Simulation summary

According to DFT (r2SCAN), TaMn2B4 (tantalum manganese boride) (space group No. 71) has a logarithmic volume derivative of the magnetic moment of 1.35 and a bulk modulus −V(∂P/∂V) of 262 GPa. According to DFT (r2SCAN), CrPd3Au (space group C2/c) has a logarithmic volume derivative of the magnetic moment of 0.54. According to DFT (r2SCAN), intermetallic ZrCoNi2 (space group No. 123) has a logarithmic volume derivative of the magnetic moment of 1.97 and a bulk modulus −V(∂P/∂V) of 180 GPa. According to DFT (r2SCAN), MgCo6Ga5 (space group Immm) has a logarithmic volume derivative of the magnetic moment of 4.22 and a bulk modulus −V(∂P/∂V) of 145 GPa. At the DFT (r2SCAN) level, intermetallic Y2ZnIn2 (space group No. 12) shows a logarithmic volume derivative of the magnetic moment of 0.06 and a bulk modulus −V(∂P/∂V) of 67.3 GPa. According to DFT (r2SCAN), SrSc3(BO3)4 (space group R32) has a logarithmic volume derivative of the magnetic moment of 0.22 and a bulk modulus −V(∂P/∂V) of 131 GPa. According to DFT (r2SCAN), LaMnSe3 (lanthanum manganese selenide) (space group No. 62) has a logarithmic volume derivative of the magnetic moment of 0.43 and a bulk modulus −V(∂P/∂V) of 69.9 GPa. At the DFT (r2SCAN) level, CCaFe2ScSi2 (space group No. 8) shows a logarithmic volume derivative of the magnetic moment of 5.98 and a bulk modulus −V(∂P/∂V) of 96.6 GPa. According to r2SCAN+rVV10, GeMnSe3 (space group No. 11) has a logarithmic volume derivative of the magnetic moment of 0.36 and a bulk modulus −V(∂P/∂V) of 34.0 GPa. According to DFT (r2SCAN), intermetallic Ca2CoGa2 (space group No. 12) has a logarithmic volume derivative of the magnetic moment of 0.74 and a bulk modulus −V(∂P/∂V) of 42.9 GPa. At the DFT (r2SCAN) level, Y2FeSi4 (yttrium iron silicide) (space group No. 38) shows a logarithmic volume derivative of the magnetic moment of 3.71 and a bulk modulus −V(∂P/∂V) of 80.1 GPa. According to DFT (r2SCAN), ZrCo4Au (space group F-43m) has a logarithmic volume derivative of the magnetic moment of 0.95 and a bulk modulus −V(∂P/∂V) of 179 GPa.